| compound | symmetry | theory | band gap pressure coefficient [meV/GPa] | theoretical bandgap volume deformation potential α_V [eV] | theoretical slope of the minimum direct gap vs. ln(V/V_0) [eV] | relative change in magnetic moment per unit volumetric strain, (dM/M)/(dV/V) | bulk modulus (K) [GPa] |
|---|---|---|---|---|---|---|---|
| Ba2MnGaS5 | Cmc21 | r²SCAN+rVV10 | -25.1 | 1.14 | 1.14 | 0.13 | 45.2 |